First-principles data

tetragonal MnNi2As (space group P4/mmm, No. 123) / DFT (r2SCAN) (remark: doubtful) / cell volume 48.81 Å³ / number of atoms in the cell 4 / volume per atom 12.20 Å³
monoclinic ordered NbAs0.25P0.75 (space group C2, No. 5) / DFT (PBE) / unit-cell volume (16 atoms) 263.4 Å³
tetragonal BaZrN2 (space group P4/nmm, No. 129) / optPBE-vdW / volume of the conventional unit cell 148.1 Å³ / number of atoms in the cell 8
tetragonal PtCu5 (space group P4/mmm, No. 123) / EAM (force field) (remark: doubtful: it relaxed to a cell whose proportions differ from the given one's by over 8%) / volume of the unit cell 72.44 Å³ / number of atoms in the cell 6